First-principles data

Task: estimate the r2SCAN result for V3Mn2Fe (P4/mmm).
Answer: mean Bader charge on vanadium atoms 0.65 e, mean Bader charge on manganese atoms -0.57 e and mean Bader charge on iron atoms -0.80 e